Simulation summary

[LDA] monoclinic O2Zr (P21/c): unit-cell volume = 136.2 Å³, number of atoms in the cell = 12
[PBEsol] rocksalt ClLi: unit-cell volume (8 atoms) = 129.6 Å³
[r2SCAN] monoclinic AgAuF4 (C2/m): unit-cell volume = 182.5 Å³, number of formula units Z = 2
[r2SCAN] orthorhombic Co6Ge2Mn3Si (Immm): unit-cell volume = 270.7 Å³, number of formula units Z = 2, volume per atom = 11.28 Å³
[TM] tetragonal Au2CoSn (P4/mmm) (remark: doubtful: it relaxed to a cell whose proportions differ from the given one's by over 8%): unit-cell volume (Z = 1) = 69.03 Å³
[r2SCAN] BaPd2P2 (I4/mmm): unit-cell volume (10 atoms) = 189.8 Å³, volume per atom = 18.98 Å³
[r2SCAN] Hf3Zr3In8 (Amm2): unit-cell volume = 658.9 Å³, number of atoms in the cell = 28
[HSE06] tetragonal AlCo2Rh (P4/mmm): unit-cell volume = 51.84 Å³, number of formula units Z = 1, volume per atom = 12.96 Å³